{"compound": "hexagonal Na3HO", "space_group": "No. 186", "method": "rev-vdW-DF2", "volume of the conventional unit cell (10 atoms) [Å³]": 159.4}
{"compound": "monoclinic Pb2Hf5ZrO14 (lead hafnium zirconium oxide)", "space_group": "No. 6", "method": "SevenNet-l3i5+D3(BJ) (machine-learned potential)", "volume of the conventional unit cell [Å³]": 322.2, "number of atoms in the cell": 22, "volume per atom [Å³]": 14.65}
{"compound": "rhombohedral intermetallic CoBe8Ga", "space_group": "No. 166", "method": "r2SCAN", "volume of the conventional unit cell (hexagonal axes) [Å³]": 523.8, "number of formula units Z": 6}
{"compound": "PbCu16In8B7Se31Br", "space_group": "P1", "method": "r2SCANh", "volume of the conventional unit cell [Å³]": 1357, "number of formula units Z": 1}
{"compound": "monoclinic Cu2HgSiTe3S", "space_group": "No. 8", "method": "r2SCAN", "volume of the conventional unit cell (Z = 2) [Å³]": 411.1}
{"compound": "orthorhombic Hf2S3Se", "space_group": "No. 44", "method": "PBEsol", "volume of the conventional unit cell [Å³]": 547.8, "number of formula units Z": 4, "volume per atom [Å³]": 22.83}
{"compound": "tetragonal intermetallic NbIrAl2", "space_group": "No. 119", "method": "PET-OMat-S (machine-learned potential)", "volume of the conventional unit cell [Å³]": 124.3, "number of atoms in the cell": 8}
{"compound": "Cu6PdSn", "space_group": "P4/mmm", "method": "PBE", "volume of the conventional unit cell (8 atoms) [Å³]": 110.3}
{"compound": "orthorhombic Pb2Sn2SeTe3", "space_group": "No. 47", "method": "MACE-MPA-0 (machine-learned potential)", "volume of the conventional unit cell (8 atoms) [Å³]": 262.9}
{"compound": "trigonal KSbTeO6", "space_group": "No. 149", "method": "r2SCAN", "volume of the conventional unit cell (Z = 1) [Å³]": 142.7, "volume per atom [Å³]": 15.85}
{"compound": "hexagonal Be5NiN3 (beryllium nickel nitride)", "space_group": "No. 187", "method": "r2SCAN", "volume of the conventional unit cell [Å³]": 71.01, "number of atoms in the cell": 9}
{"compound": "cubic intermetallic InBi", "space_group": "No. 216", "method": "r2SCAN+rVV10", "volume of the conventional unit cell [Å³]": 302.7, "number of atoms in the cell": 8}
{"compound": "tetragonal KNaOsO4 (potassium sodium osmium oxide)", "space_group": "No. 82", "method": "r2SCAN", "volume of the conventional unit cell (14 atoms) [Å³]": 269.4, "volume per atom [Å³]": 19.24}
{"compound": "monoclinic Pt3ZnPbSb (platinum zinc lead antimonide)", "space_group": "No. 8", "method": "SevenNet-l3i5 (machine-learned potential)", "volume of the conventional unit cell (Z = 8) [Å³]": 980.8}
{"compound": "monoclinic Li4PaSe4 (lithium protactinium selenide)", "space_group": "No. 12", "method": "r2SCAN", "volume of the conventional unit cell [Å³]": 464.2, "number of formula units Z": 2}
{"compound": "trigonal MgCdZn4O6 (magnesium cadmium zinc oxide)", "space_group": "No. 156", "method": "CHGNet 0.3.0 (machine-learned potential)", "volume of the conventional unit cell [Å³]": 157.3, "number of atoms in the cell": 12}
{"compound": "SrBi2NiSe5", "space_group": "P3", "method": "r2SCAN", "volume of the conventional unit cell [Å³]": 1792, "number of atoms in the cell": 63}
{"compound": "CrIr", "space_group": "P4/mmm", "method": "MS2", "volume of the conventional unit cell [Å³]": 25.47, "number of formula units Z": 1, "volume per atom [Å³]": 12.73}
{"compound": "hexagonal Zr12TlInC6Te4", "space_group": "No. 174", "method": "r2SCAN", "volume of the conventional unit cell (Z = 1) [Å³]": 439.2, "volume per atom [Å³]": 18.30}
{"compound": "orthorhombic ZrCoSi3 (zirconium cobalt silicide)", "space_group": "No. 65", "method": "PET-OMat-S (machine-learned potential)", "volume of the conventional unit cell [Å³]": 301.0, "number of formula units Z": 4}
{"compound": "trigonal Cd3SSeTe", "space_group": "No. 156", "method": "LDA", "volume of the conventional unit cell [Å³]": 168.4, "number of atoms in the cell": 6}
{"compound": "monoclinic SiBrCl2", "space_group": "No. 12", "method": "r2SCAN", "volume of the conventional unit cell (16 atoms) [Å³]": 535.0}
{"compound": "LiMgPtBi", "space_group": "F-43m", "method": "PBEsol", "volume of the conventional unit cell [Å³]": 290.6, "number of formula units Z": 4}
{"compound": "orthorhombic Ag2GeSiS4", "space_group": "No. 42", "method": "SCAN", "volume of the conventional unit cell [Å³]": 685.4, "number of formula units Z": 4, "volume per atom [Å³]": 21.42}
{"compound": "tetragonal LaIr3P (lanthanum iridium phosphide)", "space_group": "No. 107", "method": "r2SCAN", "volume of the conventional unit cell [Å³]": 174.5, "number of formula units Z": 2}
{"compound": "Mn2Rh3Bi", "space_group": "P-3m1", "method": "vdW-DF-C09", "volume of the conventional unit cell [Å³]": 92.42, "number of formula units Z": 1, "volume per atom [Å³]": 15.40}
{"compound": "PtAl3", "space_group": "Pm-3m", "method": "AM05+SOC", "volume of the conventional unit cell (Z = 1) [Å³]": 59.04}
{"compound": "Eu2AgMg", "space_group": "Amm2", "method": "r2SCAN", "remark": "doubtful: it relaxed to a cell whose proportions differ from the given one's by over 8%", "volume of the conventional unit cell [Å³]": 251.8, "number of atoms in the cell": 8}
{"compound": "rhombohedral H4MnAs3NS6", "space_group": "No. 146", "method": "HSE06", "volume of the conventional unit cell (hexagonal axes) [Å³]": 847.2, "number of formula units Z": 3}
{"compound": "tetragonal MgCoPt2B (magnesium cobalt platinum boride)", "space_group": "No. 123", "method": "HSE06", "volume of the conventional unit cell [Å³]": 65.49, "number of atoms in the cell": 5, "volume per atom [Å³]": 13.10}
{"compound": "CrBr3", "space_group": "R-3", "method": "PBE0", "volume of the conventional unit cell (hexagonal axes) [Å³]": 749.0, "number of formula units Z": 6}
{"compound": "triclinic C6H4F4Br2P2", "space_group": "No. 2", "method": "HSE06+D3", "volume of the conventional unit cell [Å³]": 293.3, "number of formula units Z": 1}